Computed values

Formula & Space group & Case & Method & Mean atomic volume [Å³/atom] \\
\hline
cesium thallium telluride (CsTl₃Te₂) & Immm & - & r2SCAN+rVV10 & 39.3 \\
intermetallic PrGa₅ & Immm & ISPIN = 1 & r²SCAN & 20.1 \\
intermetallic Fe₃Al & R-3m & - & r²SCAN & 12.1 \\
C₁₅H₁₄N₂O & P-1 & - & r2SCAN+rVV10 & 8.9 \\